DFT results

| Compound | Symmetry | Functional | Remark | Result |
|---|---|---|---|---|
| AlB3P4 | P-43m | LDA | - | unit cell volume 107.4 Å³; number of formula units Z 1; volume per atom 13.43 Å³ |
| In3Al3Sb2P2As2 | Cm | PBE | - | unit cell volume (Z = 2) 657.3 Å³ |
| TlCdO2 | P4/mmm, tetragonal | r²SCAN | - | unit cell volume (Z = 1) 58.40 Å³ |
| CaAl2Ge2 | P-3m1, trigonal | r²SCAN | - | unit cell volume (Z = 1) 107.7 Å³ |
| WMo2 | P-3m1, trigonal | EAM (force field) | - | unit cell volume (Z = 1) 47.40 Å³ |
| FeSeO4 | Cmcm, orthorhombic | PBEsol | not the ground state | unit cell volume 260.2 Å³; number of formula units Z 4 |
| KCaCO3F | P-6m2, hexagonal | MACE-MPA-0 (machine-learned potential) | - | unit cell volume (7 atoms) 104.6 Å³ |
| Ti2Pb3C3Sn2 | R3m | SevenNet-l3i5 (machine-learned potential) | - | unit cell volume (hexagonal axes, 30 atoms) 639.1 Å³; volume per atom 21.30 Å³ |
| Y12Rh6Sn | Im-3, cubic | r²SCAN | - | unit cell volume 970.1 Å³; number of formula units Z 2 |
| CeNdBr5 | P21/m, monoclinic | r2SCAN+rVV10 | - | unit cell volume (Z = 2) 435.4 Å³; volume per atom 31.10 Å³ |
| Nb2MoIr | P4/mmm, tetragonal | PBEsol | - | unit cell volume (4 atoms) 64.35 Å³; volume per atom 16.09 Å³ |
| BiRuSc2O6 | R3, rhombohedral | PBE | - | unit cell volume (hexagonal axes, Z = 3) 384.8 Å³ |
| BaPbHf2O6 | Amm2, orthorhombic | PBEsol | - | unit cell volume (Z = 2) 283.1 Å³; volume per atom 14.15 Å³ |
| CaWO4 | I41/a, tetragonal | optB88-vdW | - | unit cell volume 314.2 Å³; number of atoms in the cell 24; volume per atom 13.09 Å³ |
| U2SbN2 | I4/mmm, tetragonal | r²SCAN | - | unit cell volume (10 atoms) 188.2 Å³ |
| cubic antiperovskite Li3OCl | - | optB86b-vdW | - | unit cell volume 57.60 Å³; number of atoms in the cell 5 |
| ScWSi | Pnma, orthorhombic | r²SCAN | - | unit cell volume 202.2 Å³; number of atoms in the cell 12; volume per atom 16.85 Å³ |
| K2Li4PSb | Pmm2 | HISS | - | unit cell volume 196.7 Å³; number of formula units Z 1 |
| PbCd4Se5 | Imm2 | HSE06 | - | unit cell volume 618.9 Å³; number of atoms in the cell 20; volume per atom 30.94 Å³ |
| MgCd4S4Te | R3m, rhombohedral | r²SCAN | - | unit cell volume (hexagonal axes) 797.9 Å³; number of formula units Z 3 |
| parascandolaite (KMgF3) | - | PET-MAD-S 1.6 (machine-learned potential) | - | unit cell volume (Z = 1) 62.82 Å³ |
| NaFePdF6 | P312, trigonal | r2SCAN+U | - | unit cell volume 121.5 Å³; number of atoms in the cell 9; volume per atom 13.50 Å³ |
| SrBi2O6 | P-31m, trigonal | PBE | - | unit cell volume 149.8 Å³; number of atoms in the cell 9; volume per atom 16.64 Å³ |
| CoAuSn4 | P4/mmm, tetragonal | mBEEF | - | unit cell volume (6 atoms) 129.9 Å³; volume per atom 21.65 Å³ |